magnesium orthogermanate (Mg2GeO4) (space group Imma), fixed Mg2SiO4 cell | SevenNet-l3i5 (machine-learned potential) | lowest optical-branch frequency at the BZ center (negative for an imaginary mode): 151.4 cm-1